CuCo4GaS8 [#216] by r2SCAN meta-GGA → maximum Pockels coefficient r_max 0.80 pm/V, (n³r)_max 41.9 pm/V, largest n³r divided by the dielectric constant along the field 2.86 pm/V, n 3.743
Y3InO6 [#36] by r2SCAN meta-GGA → maximum Pockels coefficient r_max 5.05 pm/V, (n³r)_max 41.7 pm/V, largest n³r divided by the dielectric constant along the field 2.33 pm/V
SrMgSi2P4 [#82] by r2SCAN meta-GGA → maximum Pockels coefficient r_max 1.27 pm/V, (n³r)_max 34.3 pm/V, largest n³r divided by the dielectric constant along the field 2.29 pm/V
La2CuAlS5 [#36] by r2SCAN meta-GGA → maximum Pockels coefficient r_max 1.78 pm/V, (n³r)_max 34.6 pm/V, largest n³r divided by the dielectric constant along the field 1.59 pm/V
Pb5Zr3Ti2O15 [#8] by r2SCAN meta-GGA → maximum Pockels coefficient r_max 18.6 pm/V, (n³r)_max 261 pm/V, largest n³r divided by the dielectric constant along the field 6.44 pm/V
half-Heusler TiIrAs [F-43m] by r2SCAN meta-GGA → maximum Pockels coefficient r_max 1.55 pm/V, (n³r)_max 108 pm/V, largest n³r divided by the dielectric constant along the field 4.48 pm/V, n 4.114
zinc blende ZnSe by r2SCAN meta-GGA → maximum Pockels coefficient r_max 2.87 pm/V, (n³r)_max 46.6 pm/V, largest n³r divided by the dielectric constant along the field 4.92 pm/V, n 2.531; vs expt.: refractive index 2.4 (infrared)
BaAg2SnSe2S2 [#5] by r2SCAN and r2SCAN+rVV10 → maximum Pockels coefficient r_max 5.18 pm/V, (n³r)_max 87.6 pm/V, largest n³r divided by the dielectric constant along the field 7.46 pm/V
ordered Mg0.75Hg0.25S [#215] by r2SCAN meta-GGA → maximum Pockels coefficient r_max 3.67 pm/V, (n³r)_max 36.5 pm/V, largest n³r divided by the dielectric constant along the field 4.30 pm/V, n 2.15
La3MgAlS7 [#173] by r2SCAN meta-GGA → maximum Pockels coefficient r_max 1.90 pm/V, (n³r)_max 28.4 pm/V, largest n³r divided by the dielectric constant along the field 1.42 pm/V
Sr2Nb2O7 [Cmc21] by r2SCAN meta-GGA → maximum Pockels coefficient r_max 23.2 pm/V, (n³r)_max 218 pm/V, largest n³r divided by the dielectric constant along the field 5.63 pm/V
α-quartz-type BPO4 by r2SCAN meta-GGA → maximum Pockels coefficient r_max 0.47 pm/V, (n³r)_max 2.07 pm/V, largest n³r divided by the dielectric constant along the field 0.38 pm/V